DFT results

compound; space group; functional; result
LaScO2Te; Cmcm; r2SCAN meta-GGA; "energy above hull 86 meV/atom; cohesive energy 6.32 eV/atom; density 5.78 g/cm³; formation energy with spin-orbit coupling -3.137 eV/atom"
C6ON4; #14; r²SCAN+rVV10; "energy above hull 761 meV/atom; cohesive energy 5.65 eV/atom; density 1.56 g/cm³"
TaAmRa2O6; #87; r2SCAN meta-GGA; "energy above hull 0.0 meV/atom; cohesive energy 6.22 eV/atom; density 9.93 g/cm³; formation energy with spin-orbit coupling -3.218 eV/atom"
HfPbNa2Cl8; #10; r²SCAN+rVV10; "energy above hull 62 meV/atom; cohesive energy 3.83 eV/atom; density 3.65 g/cm³; formation energy with spin-orbit coupling -1.925 eV/atom"
PuSc2FeO8; #65; r²SCAN+U; "energy above hull 134 meV/atom; density 5.91 g/cm³"
In4YCl7; #12; r²SCAN+rVV10; "energy above hull 50 meV/atom; cohesive energy 3.55 eV/atom; density 3.74 g/cm³"
Co2NiSiO4; #8; r²SCAN+U; "energy above hull 286 meV/atom; density 4.94 g/cm³"
Li7SbO6; #1; r2SCAN meta-GGA; "energy above hull 6 meV/atom; cohesive energy 4.21 eV/atom; density 3.52 g/cm³; formation energy with spin-orbit coupling -2.017 eV/atom"
Cd2NaKBr6; #146; r²SCAN+rVV10; "energy above hull 57 meV/atom; cohesive energy 2.70 eV/atom; density 4.24 g/cm³"
C28H24N2O4S2; #2; r²SCAN+rVV10; "energy above hull 235 meV/atom; cohesive energy 5.08 eV/atom; density 1.45 g/cm³"
Ba7B4Se13; #15; r²SCAN+rVV10; "energy above hull 0.0 meV/atom; cohesive energy 4.70 eV/atom; density 4.89 g/cm³"
CeKRb2F6; #14; r²SCAN+U; "energy above hull 24 meV/atom; density 3.68 g/cm³"